W5Mo7 in P2/m, dilute Cu solute
functional: DFT-r2SCAN
solution enthalpy ΔH_sol of copper: 1.20 eV
solution energy of Cu at the solubility limit: 1.20 eV
change in supercell volume due to one Cu atom: -3.2 Å3
heat of solution at saturation minus that from the element: 0.00 eV

RbBa2Nb3O10 in P4/mmm
functional: DFT-HSE06
theoretical bandgap energy: 2.80 eV

rhombohedral Pt3RhSb8 in #148
functional: DFT-r2SCAN
EFG V_zz (Rh): -3.08 ×10²¹ V/m²
asymmetry parameter of the electric field gradient at Rh: 0.00

B-tantalum pentoxide, In_{Ta}
functional: DFT-HSE06
remark: further charges may be stable
emission FWHM at 300 K for electron capture in charge state -1: 0.78 eV

SrZrN2 in R-3m, (10-17) surface, ending in half a plane of Sr over N
functional: DFT-r2SCAN
direction-averaged surface stress (tensile positive): 1.0 N/m

orthorhombic La2LiHO3 in #71
functional: DFT-r2SCAN
high-frequency edge of the phonon DOS: 1370 1/cm
highest zone-center longitudinal optical phonon frequency: 1365 1/cm
DOS-weighted average phonon frequency ω_av: 388 1/cm
Debye temperature Θ_D based on the mean phonon frequency ⟨ω⟩: 744 K
width of the largest phonon bandgap: 298 1/cm
zero-point energy (ZPE): 72.1 meV atom⁻¹

orthorhombic Al2InNiZn2Ti3 in #38
functional: DFT-PBEsol
remark: without LO-TO splitting
top zone-centre optical mode: 317 1/cm

NaTmS2 in R-3m, holes
functional: DFT-HSE06
maximum S²σ/τ at 300 K for abs(S) ≥ 100 μV/K: 14 ×10¹⁰ W/(m K² s)

trigonal LaSrTe2 in #164
functional: the RPA on the rivals' mixture (on r2SCAN's orbitals)
RPA energy with respect to decomposition products: 20 meV atom⁻¹

Li3PaSe4 in P2/c, (021) surface
functional: DFT-r2SCAN
surface energy σ: 0.41 J/m²

alphaII-vanadyl phosphate, Nd_{V}
functional: r2SCAN+rVV10 with HSE06 band edges
number of unpaired electrons outside 4f shells in charge state +2: 0.00
number of unpaired electrons outside 4f shells in charge state 0: 0.00
number of unpaired electrons outside 4f shells in charge state -1: 1
number of unpaired electrons outside 4f shells in charge state -2: 0.00

orthorhombic GaLi3Cs2O4 in #72
functional: DFT-r2SCAN
E_f: -1.92 eV per atom